Within r²SCAN+U, Li2Mn(SO4)2 (lithium manganese sulfate) (space group No. 14) is found to have a second-order elastic constant C46 of 0.3 GPa. Au2CuSi (space group No. 44) was studied in r2SCAN, where its second-order elastic constant C44 equals 30.2 GPa, its second-order elastic constant C55 equals 20.5 GPa and its second-order elastic constant C66 equals 20.5 GPa. Ca6Si2O (space group No. 14) was studied in r2SCAN, where its second-order elastic constant C46 equals 0.5 GPa. AuF4 (space group No. 43) was studied in r²SCAN and HSE06, where its second-order elastic constant C44 equals 8.9 GPa, its second-order elastic constant C55 equals 4.6 GPa and its second-order elastic constant C66 equals 32.1 GPa. Within r²SCAN+rVV10, 1T-rhodium ditelluride (space group No. 164) is found to have a second-order elastic constant C11 of 115 GPa, a second-order elastic constant C12 of 65.7 GPa, a second-order elastic constant C13 of 38.4 GPa, a second-order elastic constant C33 of 62.9 GPa, a second-order elastic constant C44 of 22.1 GPa and a second-order elastic constant C14 of -11.4 GPa. Ta2CN (space group No. 123) was studied in r2SCAN, where its second-order elastic constant C11 equals 577 GPa, its second-order elastic constant C12 equals 314 GPa, its second-order elastic constant C13 equals 150 GPa, its second-order elastic constant C33 equals 743 GPa, its second-order elastic constant C44 equals 140 GPa and its second-order elastic constant C66 equals 310 GPa. Y4AsPSe2 (space group No. 10) was studied in r2SCAN, where its second-order elastic constant C11 equals 154 GPa, its second-order elastic constant C12 equals 41.9 GPa, its second-order elastic constant C13 equals 55.7 GPa, its second-order elastic constant C22 equals 155 GPa, its second-order elastic constant C23 equals 56.1 GPa and its second-order elastic constant C33 equals 132 GPa. Within r2SCAN, Sr3Mg2In4 (space group No. 12) is found to have a second-order elastic constant C44 of 27.9 GPa, a second-order elastic constant C55 of 15.7 GPa, a second-order elastic constant C66 of 30.8 GPa, a second-order elastic constant C15 of -8.5 GPa, a second-order elastic constant C25 of 3.5 GPa and a second-order elastic constant C35 of -12.5 GPa. Within r²SCAN+rVV10, K4Ru2OCl10 (tetrapotassium decachloro-μ-oxodiruthenate) (space group No. 139) is found to have a second-order elastic constant C11 of 35.0 GPa, a second-order elastic constant C12 of 9.6 GPa, a second-order elastic constant C13 of 15.2 GPa, a second-order elastic constant C33 of 40.1 GPa, a second-order elastic constant C44 of 14.3 GPa and a second-order elastic constant C66 of 9.0 GPa. Y4GePSe2 (space group No. 10) was studied in r2SCAN, where its second-order elastic constant C46 equals 17.4 GPa. Within r2SCAN, Sr5Zr3F22 (space group No. 18) is found to have a second-order elastic constant C11 of 152 GPa, a second-order elastic constant C12 of 55.7 GPa, a second-order elastic constant C13 of 60.7 GPa, a second-order elastic constant C22 of 117 GPa, a second-order elastic constant C23 of 61.8 GPa and a second-order elastic constant C33 of 94.0 GPa. C36H16N4O2 (space group No. 2) was studied in r²SCAN+rVV10, where its second-order elastic constant C11 equals 24.6 GPa, its second-order elastic constant C12 equals 10.6 GPa, its second-order elastic constant C13 equals 13.6 GPa, its second-order elastic constant C22 equals 23.4 GPa, its second-order elastic constant C23 equals 12.6 GPa and its second-order elastic constant C33 equals 19.0 GPa. Y2SbO2 (space group No. 139) was studied in r2SCAN, where its second-order elastic constant C11 equals 148 GPa, its second-order elastic constant C12 equals 75.6 GPa, its second-order elastic constant C13 equals 38.2 GPa, its second-order elastic constant C33 equals 129 GPa, its second-order elastic constant C44 equals 22.2 GPa and its second-order elastic constant C66 equals 63.1 GPa. HfMoCr4 (space group No. 216) was studied in r2SCAN, where its second-order elastic constant C11 equals 315 GPa, its second-order elastic constant C12 equals 198 GPa and its second-order elastic constant C44 equals 83.0 GPa. V2NiRh3 (space group No. 65) was studied in r2SCAN, where its second-order elastic constant C11 equals 342 GPa, its second-order elastic constant C12 equals 193 GPa, its second-order elastic constant C13 equals 189 GPa, its second-order elastic constant C22 equals 360 GPa, its second-order elastic constant C23 equals 187 GPa and its second-order elastic constant C33 equals 365 GPa. Nb5Pd (space group Cmmm) was studied in r2SCAN, where its second-order elastic constant C44 equals 56.5 GPa, its second-order elastic constant C55 equals 44.8 GPa and its second-order elastic constant C66 equals 81.7 GPa. Lu2Ni3Si5 (space group No. 72) was studied in r2SCAN, where its second-order elastic constant C44 equals 96.7 GPa, its second-order elastic constant C55 equals 76.9 GPa and its second-order elastic constant C66 equals 100 GPa. VP2S6 (space group P1) was studied in r²SCAN+rVV10, where its second-order elastic constant C11 equals 87.0 GPa, its second-order elastic constant C12 equals 25.4 GPa, its second-order elastic constant C13 equals 3.2 GPa, its second-order elastic constant C22 equals 89.0 GPa, its second-order elastic constant C23 equals 2.7 GPa and its second-order elastic constant C33 equals 30.8 GPa. BaAg2SiSeS3 (space group P1) was studied in r2SCAN, where its second-order elastic constant C24 equals -6.4 GPa, its second-order elastic constant C25 equals 6.5 GPa, its second-order elastic constant C26 equals -7.1 GPa, its second-order elastic constant C34 equals -7.9 GPa, its second-order elastic constant C35 equals 10.0 GPa and its second-order elastic constant C36 equals -1.5 GPa. Within r²SCAN+rVV10, monoclinic InSe (space group C2/m) is found to have a second-order elastic constant C46 of -9.6 GPa. Within r2SCAN, 6H-SiC (space group P63mc) is found to have a second-order elastic constant C11 of 524 GPa, a second-order elastic constant C12 of 110 GPa, a second-order elastic constant C13 of 51.9 GPa, a second-order elastic constant C33 of 576 GPa and a second-order elastic constant C44 of 175 GPa. As measured, SiC (P63mc) has a C11 of 500 GPa (6H, single crystal, 298 K, mixed polytype specimen, predominantly 6H), a C12 of 92 GPa (6H, 70 to 300 K), a C13 of 52 GPa (6H), a C33 of 553 GPa (6H) and a C44 of 163 GPa (6H). Within r2SCAN, K3AuSn4 (space group No. 59) is found to have a second-order elastic constant C11 of 24.7 GPa, a second-order elastic constant C12 of 10.4 GPa, a second-order elastic constant C13 of 6.9 GPa, a second-order elastic constant C22 of 22.1 GPa, a second-order elastic constant C23 of 8.5 GPa and a second-order elastic constant C33 of 68.2 GPa. SrZnHf2N4 (space group No. 63) was studied in r2SCAN, where its second-order elastic constant C11 equals 394 GPa, its second-order elastic constant C12 equals 77.9 GPa, its second-order elastic constant C13 equals 80.0 GPa, its second-order elastic constant C22 equals 354 GPa, its second-order elastic constant C23 equals 86.7 GPa and its second-order elastic constant C33 equals 324 GPa. Within r²SCAN+rVV10, AgPd2AuF8 (space group P-1) is found to have a second-order elastic constant C11 of 75.0 GPa, a second-order elastic constant C12 of 55.5 GPa, a second-order elastic constant C13 of 57.5 GPa, a second-order elastic constant C22 of 85.1 GPa, a second-order elastic constant C23 of 56.0 GPa and a second-order elastic constant C33 of 78.0 GPa.